- SrTi5O11 in P21/c: r2SCAN net magnetic moment μ 0.0 μB per atom
- Sr2WO5 in Pnma: HSE06 net magnetic moment μ 0.0 μB per atom
- rhombohedral Cd2FePuO6 in #148: r²SCAN+U net magnetic moment μ 0.8 μB per atom
- Ba23AgW7TcO48 in F-43m: HSEsol net magnetic moment μ 0.0 μB per atom
- hcp Dy in P63/mmc: MS2 (remark: 4f moments left out) net magnetic moment μ 0.0 μB per atom; vs experimental value: saturation moment per atom 10.1 μB (0 K)
- rhombohedral Mn3Ga4(0001) in #166, 13.0 Å thick: r2SCAN net magnetic moment μ 1.2 μB per atom